Computed values

DFT-r2SCAN predicts that Ir6Sn2B (Fm-3m) has a formation energy of -0.14 eV/atom.

r²SCAN+rVV10 shifted to the HSE06 gap predicts that thulium(III) telluride (Fddd, no. 70) has a static refractive index n(0) of 2.91, an electronic contribution to the dielectric constant of 8.47, a refractive index n (λ = 589 nm) of 3.58, a static electronic birefringence of 0.009, a refractive-index anisotropy at 589 nm of 0.072 and a direct absorption onset at α = 1 μm⁻¹ of 2.08 eV.

DFT-r2SCAN predicts that Ba3Pd3Zn2 (Cmcm) has a spectral position of the reflectivity minimum of 460 nm and a dip reflectivity R_dip of 41 %.

DFT-r2SCAN predicts that Ag2CmO4 (C2/c, no. 15) has an electron effective mass at 9° from the normal to the ab plane of 1.1 m₀, an effective mass of electrons at an angle of 9° to the crystallographic a axis of 1.5 m₀ and an electron effective mass along b of 1.7 m₀.

DFT-r2SCAN predicts that SrMgAgAl2 (Imm2, no. 44) has a second-order elastic constant C44 of 33.1 GPa, a second-order elastic constant C55 of 31.1 GPa and a second-order elastic constant C66 of 27.4 GPa.

r²SCAN+rVV10 gives Pd2AuTe4 (C2/m, no. 12) a per-atom electron population of the occupied Pd(4d) states of 9.2, a Pd 4d-band center vs. EF (occupied states) of -3.60 eV, a per-atom electron population of the occupied Au(5d) states of 9.6, an Au 5d-band center vs. EF (occupied states) of -5.05 eV, a per-atom electron population of the occupied Te(5s) states of 1.9 and a Te 5s-band center vs. EF (occupied states) of -11.84 eV.

PBEsol on HSE06 bands+SOC gives p-type conduction in α-aluminium fluoride (remark: At their thermal speed the carriers would travel less than 0.5 nm between collisions, so transport in bands, which the calculation assumes, doesn't hold) a highest phonon energy ħω_max of 101 meV.

DFT-r2SCAN predicts that NbNiGa (P63/mmc, no. 194) has an average Bader charge of Nb of 0.99 e, an average Bader charge of Ni of -0.66 e and an average Bader charge of Ga of -0.32 e.

r²SCAN+D3(BJ) predicts that Y2CBr2 (R-3m, no. 166) (+1.2% [11-20]/[0001] shear strain) has a lowest ω_opt(Γ) (< 0 if imaginary) of 78.94 cm⁻¹.

DFT-r2SCAN predicts that ScTiFe4 (F-43m, no. 216) has a shortest Fe–Fe bond length of 2.45 Å, a Sc–Fe nearest-neighbor distance of 2.88 Å and a Ti–Fe nearest-neighbor distance of 2.88 Å.

DFT-r2SCAN gives SrMg2P2 (P-3m1, no. 164) (absolute temperature 600 K) a lattice contribution to the thermal conductivity of 3.6 W/m-K, a κL (isotopically pure) of 3.6 W/m-K, a κ_lat (grain size 100 nm) of 2.6 W/m-K, a lattice component of thermal diffusivity of 2.1 mm²/s, an isochoric heat capacity per unit volume of 1.74 MJ/(m³ K) and a Cv-weighted anharmonic phonon linewidth as % of frequency of 2.5.

r²SCAN+U gives SrLa2Fe2O7 (I4mm) a bulk modulus K of 161 GPa.

PBEsol+SOC predicts that FeRu3 (C2/m, no. 12) (remark: not the ground state) has a magnetization M of 0.47 μB per atom.

r²SCAN+U gives SrAgNiF6 (P21/c, no. 14) a site-resolved magnetic moment (Ag) of -0.53 μ_B and a site-resolved magnetic moment (Ni) of 1.66 μ_B.

DFT-r2SCAN predicts that Pr2Zn7Al (P-4m2, no. 115) has a ρ_calc of 6.73 g/cm^3, a decomposition energy ΔEd (compound minus competing phases) of 4 meV atom⁻¹ and an electronic DOS g(EF) of 0.52 per eV per atom.

HSE06+SOC predicts that 3R-copper indium oxide has a relaxation-time-normalized electrical conductivity of the undoped crystal at 900 K of 0.00046 ×10¹⁸ per Ω m s.

learned potential, on a structure that it relaxed and DFT didn't gives a (110) slab of Y4C5 (Pbam, no. 55) a MLIP adsorption energy of O (MLIP-relaxed structure, no DFT relaxation) of -3.44 eV.

r²SCAN+U predicts that AgFe2F8 (C2/m, no. 12) has an effective mass of holes in a direction inclined at 24° to [101] of 2.6 m₀ and a hole effective mass along the b axis of 6.1 m₀.

DFT-r2SCAN predicts that Ti3Ta (Imm2, no. 44) has a maximum spin moment within an atomic sphere of 0.40 μ_B.

DFT-r2SCAN gives CaLaB12 (P4/mmm, no. 123) a R at λ = 450 nm of 29 %, a R at λ = 550 nm of 27 %, a R at λ = 633 nm of 18 % and a R at λ = 650 nm of 16 %.

DFT-r2SCAN gives NiPtCuGa (F-43m, no. 216) a per-atom electron population of the occupied Ga(4s) states of 1.2, a Ga 4s-band center vs. EF (occupied states) of -7.84 eV, a per-atom electron population of the occupied Ga(4p) states of 2.5 and a Ga 4p-band center vs. EF (occupied states) of -4.55 eV.

r²SCAN+rVV10 gives InSbSe (Pm) an E_hull of 29 meV atom⁻¹, a cohesive energy of 3.12 eV/atom, a ρ_calc of 5.23 g/cm^3 and a formation energy with SOC of -0.407 eV/atom.

DFT-r2SCAN gives LaPaN2Te (I4mm, no. 107) a principal component of the electric field gradient at the nitrogen site of 1.33 ×10²¹ V/m², a ηQ(N) of 0.49, a N quadrupolar coupling magnitude of 0.658 MHz, a highest pure quadrupole resonance frequency of nitrogen of 0.573 MHz, a principal component of the electric field gradient at the tellurium site of 1.20 ×10²¹ V/m² and a ηQ(Te) of 0.00.

r²SCAN+rVV10 with HSE06 band edges predicts that Si vacancy in stannite Cu2HgSiTe4 (I-42m) (in the growth that favours it most) has a formation energy at the VBM for charge state +2 of 1.78 eV, a formation energy at the VBM for charge state 0 of 2.12 eV, a formation energy at the VBM for charge state -3 of 3.40 eV and a formation energy at the VBM for charge state -4 of 5.07 eV.

r²SCAN+SOC gives holes in GaAlN2 (P3m1) a largest ratio of power factor to scattering time at 300 K of 13 ×10¹⁰ W/(m K² s), a largest ratio of power factor to scattering time at 600 K of 41 ×10¹⁰ W/(m K² s) and a largest ratio of power factor to scattering time at 900 K of 67 ×10¹⁰ W/(m K² s).

r²SCAN and r²SCAN+rVV10 predicts that CaAg2F12 (P-4m2, no. 115) (remark: has imaginary modes) has an electronic contribution to the dielectric constant of 3.27, an index of refraction of 1.81, a birefringence of 0.012, a normal-incidence reflectivity from ε∞ of 0.083, an electronic dipole polarizability of 23.1 Å³ per formula unit and a maximum polar-mode LO frequency ωLO of 680 cm⁻¹.

r²SCAN+rVV10 predicts that Ca12Bi4PN3 (Im-3m, no. 229) has an average atomic basin volume of calcium from Bader analysis of 14.8 Å³, an average atomic basin volume of bismuth from Bader analysis of 56.4 Å³, an average atomic basin volume of phosphorus from Bader analysis of 32.9 Å³ and an average atomic basin volume of nitrogen from Bader analysis of 20.8 Å³.

DFT-HSE06 gives SrCu3Zn2 (P6/mmm, no. 191) (at the lattice parameters of SrRh3Zn2) a DOS within ~0.2 eV of EF of 0.296 states/eV per atom.

r²SCAN+rVV10 on a learned potential's paths gives chlorine vacancy hopping in Rb6Cl5 (C2/m, no. 12) (ion charge: -1, path: the easiest) a diffusion barrier of 0.94 eV.

DFT-r2SCAN gives a (10-10) slab of C14 MoBe2 (terminated by Mo2Be over Mo2Be) a work function φ of 4.10 eV.

DFT-PBEsol gives Cs2Li3At5 (C2/m, no. 12) ((100) in-plane biaxial strain of +1.2%) a computed energy band gap of 2.77 eV.

DFT-HSE06 predicts that C12H14N2O2S2 (P-1, no. 2) has a computed direct band gap of 3.71 eV and a computed band gap with SOC of 3.70 eV.